barium calcium magnesium nitride BaCa3Mg8N8 (P-3m1)
functional: r2SCAN+U ΔSCF, scaled to measurement
estimated lowest 4f→5d absorption energy of Ce³⁺: 1.90 eV

rubidium lutetium oxide RbLuO2 (P63/mmc)
functional: r2SCAN+U ΔSCF, scaled to measurement
estimated lowest 4f→5d absorption energy of Ce³⁺: 2.26 eV